Compound; Space group; Method; Result
BaPdZnSn2; No. 119; r2SCAN; "interband part of Im ε(ω) at a photon energy of 3 eV 9.2; interband part of Im ε(ω) at a photon energy of 5 eV 7.6"
HfZr2Ir3; Immm; r2SCAN; "interband part of Im ε(ω) at a photon energy of 3 eV 17; interband part of Im ε(ω) at a photon energy of 5 eV 16"
NdOs4B4; No. 86; r2SCAN; "interband part of Im ε(ω) at a photon energy of 3 eV 19; interband part of Im ε(ω) at a photon energy of 5 eV 12"
SrAu5Ge2; No. 71; r2SCAN; "interband part of Im ε(ω) at a photon energy of 3 eV 10; interband part of Im ε(ω) at a photon energy of 5 eV 6.2"
SmFeSi; No. 129; r2SCAN; "interband part of Im ε(ω) at a photon energy of 3 eV 10; interband part of Im ε(ω) at a photon energy of 5 eV 9.2"
MgZn11Ga; No. 12; r2SCAN; "interband part of Im ε(ω) at a photon energy of 0.5 eV 181; interband part of Im ε(ω) at a photon energy of 0.75 eV 135; interband part of Im ε(ω) at a photon energy of 1 eV 91; interband part of Im ε(ω) at a photon energy of 1.25 eV 66; interband part of Im ε(ω) at a photon energy of 1.5 eV 56; interband part of Im ε(ω) at a photon energy of 2 eV 29"
Hf5Cu3; No. 123; r2SCAN; "interband part of Im ε(ω) at a photon energy of 0.5 eV 74; interband part of Im ε(ω) at a photon energy of 0.75 eV 49; interband part of Im ε(ω) at a photon energy of 1 eV 37; interband part of Im ε(ω) at a photon energy of 1.25 eV 27; interband part of Im ε(ω) at a photon energy of 1.5 eV 23; interband part of Im ε(ω) at a photon energy of 2 eV 15"
V-phase Sc2AlSi2; -; r2SCAN; "interband part of Im ε(ω) at a photon energy of 3 eV 16; interband part of Im ε(ω) at a photon energy of 5 eV 10"